We ran MACE-MPA-0 (machine-learned potential) on monoclinic RuTiO4 (space group P21/c) and found that its unit cell volume (Z = 2) is 130.0 Å³ and its volume per atom is 10.84 Å³.
When trigonal WV8Ta3 (space group P3m1) is calculated with r²SCAN, the volume of the unit cell (12 atoms) is 176.4 Å³.
We ran r²SCAN on Sc2Ru3Fe3C2 (space group P-4m2) (remark: doubtful) and found that its conventional cell volume is 127.6 Å³ and its number of formula units Z is 1.
We ran SCAN on Sc3In (space group Pm-3m) and found that its unit cell volume is 91.61 Å³ and its number of atoms in the cell is 4.
When cubic ZrFe4Hf (space group F-43m) is calculated with PET-OMat-S (machine-learned potential), the volume of the conventional unit cell is 341.6 Å³ and the number of atoms in the cell is 24.
When tetragonal CoW2Ta2 (space group I4/mmm) is calculated with GGA-PBEsol (remark: not the ground state), the volume of the unit cell is 153.7 Å³ and the number of formula units Z is 2.
When rhombohedral TlYSTe (space group R3m) is calculated with LDA, the cell volume (hexagonal axes, 12 atoms) is 338.8 Å³.
When tetragonal AgMg (space group I41/amd) is calculated with r²SCAN, the unit cell volume is 144.2 Å³ and the number of formula units Z is 4.
We ran r²SCAN+U on monoclinic Ni4CuO5 (space group C2/m) and found that its unit-cell volume is 184.4 Å³ and its number of atoms in the cell is 20.
We ran HSE on cubic titanium(IV) bromide (space group Pa-3) and found that its cell volume (40 atoms) is 1895 Å³.
We ran PBE+D3(BJ) on tetragonal HgCdCl4 (space group P-4m2) and found that its unit cell volume is 158.6 Å³ and its number of atoms in the cell is 6.
When cubic Al2Sr6O (space group Fm-3m) is calculated with WC, the cell volume V is 1153 Å³ and the number of formula units Z is 4.
When tetragonal RuLa2 (space group P42/mnm) is calculated with r²SCAN, the cell volume (Z = 2) is 192.5 Å³.
We ran r²SCAN on tetragonal Ga4AgSr2Ge3 (space group P-4m2) and found that its unit-cell volume is 217.1 Å³, its number of formula units Z is 1 and its volume per atom is 21.71 Å³.
We ran MACE-MPA-0 (machine-learned potential) on hexagonal Zn6TaSc2 (space group P6/mmm) and found that its unit cell volume (Z = 1) is 146.4 Å³.
We ran rev-vdW-DF2 on CsLi3Cl4 (space group Cmmm) and found that its unit cell volume (16 atoms) is 379.9 Å³.